According to DFT-PBEsol, H6PtRhSr2 in Fm-3m, no. 225 has a volume of the unit cell (40 atoms) of 428.4 Å³.

According to PET-MAD-S 1.6 (machine-learned potential), Sc3In2Ga in P4/mmm has a conventional cell volume of 126.1 Å³, a number of formula units Z of 1 and a volume per atom of 21.02 Å³.

According to MACE-MPA-0 (machine-learned potential), RbSe2 in I4/mmm has a cell volume of 218.2 Å³ and a number of atoms in the cell of 6.

At the DFT (r2SCAN) level, C3Ta5Zr in P3m1, no. 156 shows a cell volume (9 atoms) of 128.3 Å³ and a volume per atom of 14.26 Å³.

At the DFT (r2SCAN) level, GeLa2Zn in Amm2, no. 38 shows a unit cell volume (Z = 2) of 219.6 Å³.

At the DFT (LDA) level, SSn2Te in Pm, no. 6 shows a unit cell volume of 113.0 Å³, a number of formula units Z of 1 and a volume per atom of 28.26 Å³.

According to hybrid DFT (HSE06), FeMnMo2V4 in Pmm2, no. 25 has a unit cell volume (Z = 1) of 102.6 Å³.

According to DFT-PBEsol, CuHfSn in P63/mmc, no. 194 has a unit cell volume (6 atoms) of 106.5 Å³ and a volume per atom of 17.75 Å³.